DFT results

MnO4Ta(010) surface (P2/c, no. 13) (2 O termination above Mn, from the bulk band edges) was studied in HSE06, where its surface ionisation energy equals 7.06 eV.
Within HSE06, BeTe4Zn3(100) surface (P-43m, no. 215) (half a layer of Zn termination above 2 Te, from the bulk band edges) is found to have a CBM depth below vacuum of 2.56 eV.
IrRhTi2 (P4/mmm, no. 123) was studied in r²SCAN, where its shear modulus of elasticity equals 74.3 GPa, its E-modulus equals 201 GPa, its ν equals 0.35, its density equals 11 g/cm³, its bulk modulus (K) equals 226 GPa and its universal elastic anisotropy (A_U) equals 0.18.
Within r²SCAN, Bi2MgTiO6 (R3) is found to have a phonon free energy at 50 K of 59 meV per atom, a phonon free energy at 100 K of 56 meV per atom, a phonon free energy at 200 K of 45 meV per atom, a phonon free energy at 298 K of 25 meV per atom, a phonon free energy at 600 K of -71 meV per atom and a phonon free energy at 1000 K of -256 meV per atom.
Within r²SCAN, La2BiRhO6 (P21/c) is found to have an average QTAIM charge of La of 2.14 e, an average QTAIM charge of Bi of 1.86 e, an average QTAIM charge of Rh of 1.32 e and an average QTAIM charge of O of -1.24 e.
Al4Au4Pd3 (Immm, no. 71) was studied in r²SCAN, where its average interband ε₂ between 800 and 2500 nm equals 38.
Ag2As2Si (I-42d, no. 122) was studied in r²SCAN, where its silver electric field gradient (V_zz) equals 13.2 ×10²¹ V/m², its asymmetry parameter of the electric field gradient at Ag equals 0.09, its silicon electric field gradient (V_zz) equals 1.66 ×10²¹ V/m², its asymmetry parameter of the electric field gradient at Si equals 0.00, its arsenic electric field gradient (V_zz) equals -8.40 ×10²¹ V/m² and its asymmetry parameter of the electric field gradient at As equals 0.89.
AlAu2Sr2 (C2/m, no. 12) was studied in r²SCAN, where its L* equals 81, its CIELAB a* (+ red, − green) equals 5, its color parameter b* equals 4 and its C*_ab equals 6.
CaSbO2Cl (P21/m) was studied in SevenNet-0 (machine-learned potential), where its lowest optical phonon frequency at Γ (imaginary shown as negative) equals 73.32 cm-1.
Within r2SCAN+rVV10 shifted to the HSE06 gap, IOY (P4/nmm, no. 129) is found to have a direct absorption edge (α = 1 μm⁻¹) of 5.19 eV, a computed E_onset − E_g of 0.76 eV, a direct absorption edge (α = 10 μm⁻¹) of 5.29 eV, a direct optical absorption coefficient α at λ = 589 nm of 0.00 per μm and an ideal solar cell efficiency for a 0.5 μm thick absorber with direct absorption only of 0.0 %.
Ge4S2SnTe3(11-20) surface (R3m, no. 160) (8.1 Å film) was studied in r²SCAN, where its surface ionisation energy equals 4.97 eV.
Within r²SCAN, Ge6La3N11 (P4bm, no. 100) is found to have a square of the largest thickness-shear coupling factor k of 3.1 %, a max. e31,f (clamped film) of 0.25 C/m² and a maximum energy harvesting figure of merit of 0.37 GPa.
Within r2SCAN+rVV10, ordered SnTe0.25S0.75 (Pm, no. 6) (at 300 K) is found to have a lattice thermal conductivity along the a axis of 0.95 W/m-K, a κ_lat (b axis) of 2.2 W/m-K and a LTC along the c-axis of 0.57 W/m-K.
Hole carriers in Ge2La6S14Zn (P3, no. 143) was studied in HSE06+SOC, where its Seebeck coefficient (1e+18 cm⁻³ doping, 900 K) equals 722 μV K⁻¹, its Seebeck coefficient (1e+19 cm⁻³ doping, 900 K) equals 524 μV K⁻¹, its Seebeck coefficient (1e+20 cm⁻³ doping, 900 K) equals 330 μV K⁻¹ and its Seebeck coefficient (1e+21 cm⁻³ doping, 900 K) equals 161 μV K⁻¹.
ordered Ga0.25Al0.75N (Cm, no. 8) was studied in r²SCAN, where its square of the largest thickness-shear coupling factor k equals 4.5 %, its max. e31,f (clamped film) equals 0.87 C/m² and its maximum energy harvesting figure of merit equals 8.7 GPa.
BiNa3Se6Y2 (C2/m, no. 12) was studied in r2SCAN+rVV10, where its splitting of the top two valence bands equals 0.10 eV.
Within r²SCAN, Sc12C5S (C2/m) is found to have a C44 of 18.0 GPa, a C55 of 18.2 GPa, a C66 of 75.7 GPa, a C15 of 13.2 GPa, a C25 of -13.1 GPa and a C35 of 0.0 GPa.
Ga2O16P5Rb (Pc, no. 7) was studied in r²SCAN, where its r2SCAN-calculated gap in the absence of spin-orbit effects equals 5.51 eV.
Within r2SCAN+rVV10, BaBi4Mg5 (P-3m1, no. 164) is found to have a square root of the per-axis mean-square displacement (MSD) of Ba at 298 K of 0.113 angstrom, a square root of the per-axis mean-square displacement (MSD) of Mg at 298 K of 0.137 angstrom and a square root of the per-axis mean-square displacement (MSD) of Bi at 298 K of 0.116 angstrom.
Within r²SCAN, N4Ti3V (Cmmm, no. 65) is found to have a bulk elastic modulus of 283 GPa.
Within r2SCAN+rVV10, R-3m Sb(0001) on Im-3m Mo(110), fit 2 is found to have an interfacial work of separation of 1.82 J/m2, a shortest interfacial contact distance of 2.75 angstrom and a contact potential difference (CPD) of -0.332 eV.
Within r²SCAN, Cu2In2PdPtTi2 (P-4m2, no. 115) is found to have a plasma frequency ω_p of 2.82 eV, an rms electron group velocity at E_F of 3.19 ×10⁵ m/s, a λ × ρ_0 of 21.4 ×10⁻¹⁶ Ω m², an ω_p,min of 2.72 eV, a largest principal value of ω_p of 2.88 eV and a ρ_0λ along the best axis of 20.2 ×10⁻¹⁶ Ω m².
FeRhIr4 (Pmmm) was studied in r2SCAN+SOC, where its MAE density equals 3.04 MJ/m³, its magnetocrystalline energy equals 1.6 meV per magnetic atom, its magnetic anisotropy field H_K equals 21 T, its hardness parameter κ equals 5.35, its upper limit of the energy product equals 27 kJ/m³ and its μ₀M_spin equals 0.37 T.
Within r2SCAN+rVV10, GeSe (R-3m, no. 166) (at 300 K) is found to have a cubic anharmonicity of the forces at classical thermal amplitudes as a percentage of the harmonic term of 20, a four-phonon share of heat-carrying phonon scattering in per cent of 7 and a percent of lattice heat conduction due to interband phonon tunneling of 2.
Ge2SnSr2 (P4/mbm, no. 127) was studied in r²SCAN, where its ρλ figure of merit along the worst transport axis equals 25.4 ×10⁻¹⁶ Ω m².
tetragonal SrMoO4(001) on top of rhombohedral La4Ti3O12(10-14) was studied in r2SCAN+rVV10, where its interfacial work of separation equals 0.99 J/m2, its shortest interfacial contact distance equals 2.35 angstrom and its interface dipole equals 0.79 eV.
Mobile electrons in ordered Ga0.5Al0.5P (I-42d, no. 122) was studied in r2SCAN+SOC, where its Seebeck coefficient (1e+18 cm⁻³ doping, 300 K) equals -498 μV K⁻¹, its Seebeck coefficient (1e+19 cm⁻³ doping, 300 K) equals -302 μV K⁻¹, its Seebeck coefficient (1e+20 cm⁻³ doping, 300 K) equals -126 μV K⁻¹ and its Seebeck coefficient (1e+21 cm⁻³ doping, 300 K) equals -37 μV K⁻¹.
Within vdW-DF2, CsTa3O6(SeO3)2 (P-3m1) is found to have a ΔH_f of -2.39 eV atom⁻¹.
IrPdRh2 (R-3m, no. 166) was studied in r²SCAN, where its bulk elastic modulus equals 272 GPa.
Within r²SCAN, AlLaNiPd (P-3m1, no. 164) is found to have a bare intraband plasma frequency ħω_p of 4.37 eV, a lowest unscreened intraband plasma energy over electric-field directions of 3.26 eV, a lowest plasmon excitation energy of 12.12 eV, a quasi-static Q_LSPR (−ε_1/ε_2) at 633 nm of 0.06, an α_s (opaque sample) of 40 % and a visible light transmission (VLT) through a 10 nm film of 33 %.
Within r²SCAN, Au4Cu4Ge (I4/mmm, no. 139) is found to have a plasma frequency ω_p of 6.64 eV, an rms electron group velocity at E_F of 9.60 ×10⁵ m/s, a λ × ρ_0 of 11.1 ×10⁻¹⁶ Ω m², an ω_p,min of 6.11 eV, a largest principal value of ω_p of 7.58 eV and a ρ_0λ along the best axis of 8.73 ×10⁻¹⁶ Ω m².
Within r2SCAN+rVV10, Sb2XeF12 (P21) is found to have a CBM effective mass of 5.80 mₑ.